Simulation summary

PET-OMat-S (machine-learned potential) predicts that TaNbAsP (space group Imm2) has a conventional cell volume of 134.9 Å³ and a number of formula units Z of 2.